Computed values

| Formula | Space group | Theory | Result |
|---|---|---|---|
| MnGeO4 | I41md | r2SCAN+U | unit cell volume (Z = 4) 223.2 Å³; volume per atom 9.300 Å³ |
| Ga2AlP2As | P3m1 | GGA-PBE | unit cell volume 132.2 Å³; number of atoms in the cell 6; volume per atom 22.03 Å³ |
| Ca2FeMoO6 | Fm-3m | mBEEF | unit cell volume (40 atoms) 474.8 Å³; volume per atom 11.87 Å³ |
| Tl2OF2 | Pnma | r²SCAN | unit cell volume (20 atoms) 340.6 Å³; volume per atom 17.03 Å³ |
| PuPt5 | P6/mmm | r²SCAN | unit cell volume (6 atoms) 109.7 Å³ |
| Ta4NbGa3 | I4/mmm | r²SCAN | unit cell volume 268.6 Å³; number of atoms in the cell 16 |
| Mg3Ir | P63cm | r²SCAN | unit cell volume (Z = 6) 438.5 Å³; volume per atom 18.27 Å³ |
| Co2Fe | I4/mcm | GGA-PBEsol | unit cell volume 131.8 Å³; number of formula units Z 4 |
| ordered Cd0.75Mg0.25Te | P-4m2 | LDA | unit cell volume 262.1 Å³; number of atoms in the cell 8; volume per atom 32.76 Å³ |
| D022 TiAl3 | I4/mmm | GGA-PBEsol | unit cell volume (8 atoms) 124.5 Å³; volume per atom 15.57 Å³ |
| Sr2HfZrO6 | P4/mcc | PBEsol+U | unit cell volume 272.6 Å³; number of atoms in the cell 20; volume per atom 13.63 Å³ |
| W5Si3 | P4/nmm | r²SCAN | unit cell volume (16 atoms) 232.0 Å³ |
| ZnZr6N4 | Cmcm | r²SCAN | unit cell volume (44 atoms) 628.3 Å³ |
| IrRu4Ag3 | P3m1 | GGA-PBEsol | unit cell volume 116.3 Å³; number of formula units Z 1 |
| LiRuIn2 | Fm-3m | r²SCAN | unit cell volume (Z = 4) 270.1 Å³; volume per atom 16.88 Å³ |
| In7P | P-6m2 | GGA-PBEsol | unit cell volume 191.9 Å³; number of atoms in the cell 8 |
| Cu2CdIn2Se3S2 | Cm | GGA-PBEsol | unit cell volume (Z = 2) 467.8 Å³; volume per atom 23.39 Å³ |
| h-WO3 | P6/mmm | GGA-PBE | unit cell volume 182.8 Å³; number of formula units Z 3 |
| Ti4MoRh3 | P4/mmm | r²SCAN | unit cell volume 120.1 Å³; number of atoms in the cell 8 |
| HfVS3Se | Pm | rVV10 | unit cell volume 126.6 Å³; number of formula units Z 1; volume per atom 21.10 Å³ |
| Ti29N32 | Pmm2 | r²SCAN | unit cell volume (Z = 1) 621.6 Å³; volume per atom 10.19 Å³ |
| cubic Laves phase LaIr2 | - | PET-OMat-S (machine-learned potential) | unit cell volume (Z = 8) 463.4 Å³ |
| In3AlBi4 | Pm | r²SCAN | unit cell volume 295.0 Å³; number of formula units Z 1 |
| TaTi5Fe2 | P-4m2 | r²SCAN | unit cell volume (Z = 1) 119.2 Å³; volume per atom 14.91 Å³ |